DFT results

## Fe3GaO6 (Pna21)
r2SCAN+U results
magnetisation μ₀M with spins free to rotate: 0.17 T
energy of the FM state above the lowest magnetic order (collinear or noncollinear): 210 meV per magnetic atom